At the r2SCAN+rVV10 level, SrKP (space group Pnma) shows a field gradient Vzz (K) of -1.03 ×10²¹ V/m², a field gradient's asymmetry (K) of 0.36, a quadrupole coupling size (K) of 1.51 MHz, a highest NQR line (K) of 0.770 MHz, a field gradient Vzz (Sr) of 2.62 ×10²¹ V/m² and a field gradient's asymmetry (Sr) of 0.47.